[PBEsol] PtIn2 (Fm-3m): mean linear thermal expansion coefficient at 300 K = 11.25 10⁻⁶/K, mean Grüneisen parameter at 300 K = 1.933, heat capacity at constant pressure at 300 K = 75.15 J/(mol K), entropy at 298.15 K = 128.46 J/(mol K)
[PBEsol] trigonal ordered In0.5Al0.5N (P3m1): lowest optical phonon at the zone centre (negative if imaginary) = 142.6 cm⁻¹, mean linear thermal expansion coefficient at 300 K = 3.667 10⁻⁶/K, thermal expansion coefficient across the c axis at 300 K = 4.333 10⁻⁶/K, thermal expansion coefficient along the c axis at 300 K = 2.337 10⁻⁶/K, mean Grüneisen parameter at 300 K = 0.774, heat capacity at constant pressure at 300 K = 35.72 J/(mol K)
[r²SCAN, harmonic, at constant volume] rhombohedral ordered Cs0.8Rb0.2Br (R-3m): harmonic heat capacity at 298 K by r2SCAN = 49.4 J/(mol K)
[PET-OMAD-S (machine-learned potential)] tetragonal Ca2Sb (I4/mmm): lowest optical phonon at the zone centre (negative if imaginary) = 71.30 cm⁻¹, mean linear thermal expansion coefficient at 300 K = 16.54 10⁻⁶/K, thermal expansion coefficient across the c axis at 300 K = 21.77 10⁻⁶/K, thermal expansion coefficient along the c axis at 300 K = 6.077 10⁻⁶/K, mean Grüneisen parameter at 300 K = 1.333, heat capacity at constant pressure at 300 K = 73.65 J/(mol K)
[PBE] rock-salt PbTe (Fm-3m): mean linear thermal expansion coefficient at 300 K = 23.43 10⁻⁶/K, mean Grüneisen parameter at 300 K = 2.345, heat capacity at constant pressure at 300 K = 51.90 J/(mol K), entropy at 298.15 K = 112.64 J/(mol K); vs observed: linear thermal expansion coefficient = 19.8 10⁻⁶/K (298 K), Grüneisen parameter = 2.03 (rocksalt, X-ray diffraction), heat capacity = 50.6 J/(mol K) (single crystal), standard entropy = 110 J/(mol K) (altaite, 298.15 K)
[PBEsol] tetragonal ordered Ge0.75Si0.25 (P-4m2): entropy at 298.15 K = 28.93 J/(mol K)
[PBEsol, harmonic, at constant volume] rhombohedral GdNiO3 (R-3c): harmonic heat capacity at 298 K by PBEsol = 101.0 J/(mol K)
[PET-OMAD-S (machine-learned potential)] Mg2RhAu (P4/mmm): mean linear thermal expansion coefficient at 300 K = 15.37 10⁻⁶/K, mean Grüneisen parameter at 300 K = 2.043, heat capacity at constant pressure at 300 K = 94.76 J/(mol K), entropy at 298.15 K = 130.60 J/(mol K)
[PET-OMAD-S (machine-learned potential)] cubic LiRhIn2 (Fm-3m): lowest optical phonon at the zone centre (negative if imaginary) = 139.0 cm⁻¹, mean linear thermal expansion coefficient at 300 K = 15.08 10⁻⁶/K, mean Grüneisen parameter at 300 K = 1.900, heat capacity at constant pressure at 300 K = 95.28 J/(mol K), entropy at 298.15 K = 140.12 J/(mol K)
[PET-OMat, harmonic, on a structure that the potential relaxed and DFT didn't] orthorhombic Cu2MnO4 (Imma): ratio of the lowest phonon gap's upper edge to its lower (1 if there is no gap) by a learned potential = 1, zero-point energy by a learned potential = 58.4 meV per atom, vibrational entropy at 298 K by a learned potential = 144.2 J/(mol K)
[PBEsol, harmonic] Na2LiCu3N2 (C2/m): ratio of the lowest phonon gap's upper edge to its lower (1 if there is no gap) by PBEsol = 1.13, zero-point energy by PBEsol = 51.5 meV per atom, vibrational entropy at 298 K by PBEsol = 218.4 J/(mol K)
[r²SCAN, harmonic, at constant volume] monoclinic RaAcPt2 (P2_1/m): harmonic heat capacity at 298 K by r2SCAN = 98.8 J/(mol K)
[PBEsol, harmonic] rhombohedral NaSnP (R3m), element: Na: ratio of the lowest phonon gap's upper edge to its lower (1 if there is no gap) by PBEsol = 1.3, zero-point energy by PBEsol = 29.9 meV per atom, vibrational entropy at 298 K by PBEsol = 109.5 J/(mol K), harmonic heat capacity at 298 K by PBEsol = 70.2 J/(mol K), mean frequency of Na's vibrations by PBEsol = 126 cm⁻¹, root-mean-square displacement of Na along one axis at 298 K by PBEsol = 0.167 Å
[a learned potential, harmonic, on a structure that the potential relaxed and DFT didn't] monoclinic N2S3Cl2 (P2_1): ratio of the lowest phonon gap's upper edge to its lower (1 if there is no gap) by a learned potential = 1.11, zero-point energy by a learned potential = 63.0 meV per atom, vibrational entropy at 298 K by a learned potential = 196.0 J/(mol K)
[PET-OMat, harmonic, on a structure that the potential relaxed and DFT didn't] TiTaH3 (P4/nmm), element: H: ratio of the lowest phonon gap's upper edge to its lower (1 if there is no gap) by a learned potential = 3.35, zero-point energy by a learned potential = 147.1 meV per atom, vibrational entropy at 298 K by a learned potential = 67.5 J/(mol K), mean frequency of H's vibrations by a learned potential = 1198 cm⁻¹, mean force constant of H by a learned potential = 86 N/m, root-mean-square displacement of H along one axis at 0 K by a learned potential = 0.1207 Å
[PBEsol, quasi-harmonic to first order, at constant pressure, with the electrons' part, if any] rhombohedral Ti4MoC4N (R-3m): heat capacity at constant pressure at 300 K by PBEsol = 181 J/(mol K)